Computed values

compound; space group; functional; remark; result
MgV2S2O4; C2/m, monoclinic; GGA-PBEsol; -; "unit cell volume 282.7 Å³; number of atoms in the cell 18"
Mg2CdZn3O6; Pmmm; GGA-PBEsol; -; "unit cell volume (Z = 1) 123.2 Å³; volume per atom 10.27 Å³"
BaCaLa2Te4; P2/m; r2SCAN+rVV10; -; "cell volume 282.8 Å³; number of formula units Z 1; volume per atom 35.35 Å³"
ErMgAu; P-62m, hexagonal; r2SCAN meta-GGA; -; "cell volume V 197.7 Å³; number of formula units Z 3"
PtCu5; P-62m, hexagonal; EAM (force field); -; "volume of the unit cell 70.33 Å³; number of formula units Z 1; volume per atom 11.72 Å³"
AlSeF; C2/m; vdW-DF-cx; -; "volume of the unit cell 225.1 Å³; number of formula units Z 4"
GeSbSe4; Imm2; r2SCAN+rVV10; -; unit cell volume (96 atoms) 2724 Å³
TlHClBr; Cm, monoclinic; GGA-PBEsol; -; unit cell volume (Z = 2) 276.8 Å³
MoFeCo; Cmcm, orthorhombic; GGA-PBE; -; unit-cell volume (24 atoms) 290.9 Å³
NaRhS2; P-3m1; r2SCAN meta-GGA; -; "cell volume 71.13 Å³; number of formula units Z 1"
InAlN2; R-3m, rhombohedral; DFT-LDA; -; "unit cell volume (hexagonal axes) 122.9 Å³; number of atoms in the cell 12; volume per atom 10.24 Å³"
Rb2TeCl2Br4; I4/m, tetragonal; r2SCAN+D4; doubtful; cell volume V (18 atoms) 597.2 Å³
Au3TaSSe3; R3m, rhombohedral; PET-MAD-S 1.6+D3(BJ) (machine-learned potential); -; conventional cell volume (hexagonal axes, 24 atoms) 623.5 Å³
Lu7AgGe4O20; P1, triclinic; r2SCAN meta-GGA; -; "unit cell volume (Z = 2) 853.1 Å³; volume per atom 13.33 Å³"
Nb3N5; Cmcm; r2SCAN meta-GGA; -; "unit cell volume (32 atoms) 411.1 Å³; volume per atom 12.85 Å³"
MnRuPtNi9; P4mm; MACE-MPA-0 (machine-learned potential); -; "unit-cell volume 142.0 Å³; number of atoms in the cell 12; volume per atom 11.83 Å³"
PbTe; P63/mmc; PET-MAD-S 1.6 (machine-learned potential); -; "volume of the conventional unit cell 141.9 Å³; number of formula units Z 2"
Hg3SnTe3S; Cm, monoclinic; r2SCAN meta-GGA; -; "volume of the unit cell 910.7 Å³; number of atoms in the cell 32; volume per atom 28.46 Å³"
cubic perovskite SrTaO3; Pm-3m, cubic; r2SCAN meta-GGA; -; "volume of the unit cell 65.50 Å³; number of formula units Z 1"
KRbAsOF5; Imm2, orthorhombic; HSE06 hybrid DFT; -; unit cell volume (Z = 2) 309.7 Å³
KAlO2; Pna21, orthorhombic; HISS; -; "unit cell volume 231.0 Å³; number of atoms in the cell 16"
ZrVS2Se2; P-6m2, hexagonal; HSE06+D3(BJ); -; volume of the conventional unit cell (6 atoms) 120.2 Å³
ScTiSnN; P-3m1; GGA-PBEsol; -; "volume of the unit cell (Z = 2) 122.3 Å³; volume per atom 15.29 Å³"
Sr3Cu4Al2; C2/m, monoclinic; r2SCAN meta-GGA; -; cell volume (18 atoms) 410.0 Å³
FeBN2; P-6m2, hexagonal; rVV10; -; unit cell volume (4 atoms) 44.90 Å³
AgAu7CuSn2; Cm, monoclinic; GGA-PBEsol; -; "cell volume V 400.5 Å³; number of atoms in the cell 22"
FeB-type HfSi; Pnma, orthorhombic; r2SCAN meta-GGA; -; conventional cell volume (Z = 4) 135.4 Å³
Pb2SnSTe2; P3m1, trigonal; CHGNet 0.3.0 (machine-learned potential); -; "volume of the unit cell 190.0 Å³; number of atoms in the cell 6"
GdSb2O4I; P4/mmm, tetragonal; r2SCAN meta-GGA; -; "cell volume V 141.1 Å³; number of atoms in the cell 8; volume per atom 17.64 Å³"
La8AuAl2; C2/m; r2SCAN meta-GGA; -; "cell volume V 697.6 Å³; number of formula units Z 2; volume per atom 31.71 Å³"
NbCu2; I4/mmm, tetragonal; GGA-PBEsol; -; "volume of the conventional unit cell 80.61 Å³; number of atoms in the cell 6; volume per atom 13.44 Å³"
In2NSb; R3m, rhombohedral; PET-OMAD-S (machine-learned potential); -; "unit-cell volume (hexagonal axes) 283.6 Å³; number of atoms in the cell 12"